Formula & Theory & DOS near E$_{F}$ (about ±0.4 eV) [states/eV per atom] \\
\hline
cubic Laves phase Co$_{2}$Ti & LAK & 1.295 \\